Q: What does r²SCAN+rVV10 give for Cl₄Cs₂Pu (space group I4/mmm)?
A: The energy above hull is 43 meV/atom, the cohesive energy is 3.80 eV/atom, the states at Fermi level is 0.08 per eV per atom, the unenhanced Sommerfeld coefficient is 1.33 mJ/(mol K²), the density is 4.13 g/cm³ and the formation energy with spin-orbit coupling is -2.247 eV/atom.

Q: What does r²SCAN+U give for LuO₄Pu₂ (space group Fd3̄m)?
A: The energy above hull is 204 meV/atom, the states at Fermi level is 0.05 per eV per atom, the unenhanced Sommerfeld coefficient is 0.91 mJ/(mol K²) and the density is 10.32 g/cm³.

Q: What does r²SCAN give for CuGaSc₄ (space group Cm)?
A: The energy above hull is 65 meV/atom, the cohesive energy is 4.12 eV/atom, the states at Fermi level is 0.51 per eV per atom, the unenhanced Sommerfeld coefficient is 7.26 mJ/(mol K²) and the density is 4.18 g/cm³.

Q: What does r²SCAN give for LaCu2AlSi (space group P4/nmm)?
A: The energy above hull is 4 meV/atom, the cohesive energy is 4.55 eV/atom, the states at Fermi level is 0.41 per eV per atom, the unenhanced Sommerfeld coefficient is 4.85 mJ/(mol K²) and the density is 6.00 g/cm³.

Q: What does r²SCAN give for LaMg11Pd (space group C2/m)?
A: The energy above hull is 14 meV/atom, the cohesive energy is 2.25 eV/atom, the states at Fermi level is 0.46 per eV per atom, the unenhanced Sommerfeld coefficient is 14.2 mJ/(mol K²) and the density is 2.88 g/cm³.

Q: What does r²SCAN give for ZrNb4Mn5 (space group P4/mmm)?
A: The energy above hull is 108 meV/atom, the cohesive energy is 4.72 eV/atom, the states at Fermi level is 0.51 per eV per atom, the unenhanced Sommerfeld coefficient is 12.1 mJ/(mol K²) and the density is 7.94 g/cm³.

Task: estimate the r²SCAN result for GePt₆Y₂ (space group C2/m).
Answer: energy above hull 8 meV/atom, cohesive energy 6.17 eV/atom, states at Fermi level 0.36 per eV per atom, unenhanced Sommerfeld coefficient 7.65 mJ/(mol K²), density 14.56 g/cm³ and formation energy with spin-orbit coupling -0.996 eV/atom

Q: What does r²SCAN give for Cu₂LaPd₄ (space group I4/mmm)?
A: The energy above hull is 75 meV/atom, the cohesive energy is 4.47 eV/atom, the states at Fermi level is 0.38 per eV per atom, the unenhanced Sommerfeld coefficient is 6.23 mJ/(mol K²) and the density is 9.92 g/cm³.

Q: What does r²SCAN give for Au₅BrRb₈ (space group I4̄)?
A: The energy above hull is 36 meV/atom, the cohesive energy is 2.23 eV/atom, the states at Fermi level is 0.67 per eV per atom, the unenhanced Sommerfeld coefficient is 22.1 mJ/(mol K²), the density is 5.23 g/cm³ and the formation energy with spin-orbit coupling is -0.452 eV/atom.

Task: estimate the r²SCAN result for Sc13Al2 (space group P-1).
Answer: energy above hull 117 meV/atom, cohesive energy 4.01 eV/atom, states at Fermi level 0.98 per eV per atom, unenhanced Sommerfeld coefficient 34.8 mJ/(mol K²) and density 2.98 g/cm³

Task: estimate the r²SCAN result for Al₅Pd₂ (space group C2/c).
Answer: energy above hull 43 meV/atom, cohesive energy 4.27 eV/atom, states at Fermi level 0.21 per eV per atom, unenhanced Sommerfeld coefficient 3.43 mJ/(mol K²) and density 5.20 g/cm³

Q: What does r²SCAN+rVV10 give for Hg₅SeTe₄ (space group R3m)?
A: The energy above hull is 14 meV/atom, the cohesive energy is 1.81 eV/atom, the states at Fermi level is 0.013 per eV per atom, the unenhanced Sommerfeld coefficient is 0.3 mJ/(mol K²), the density is 7.88 g/cm³ and the formation energy with spin-orbit coupling is -0.183 eV/atom.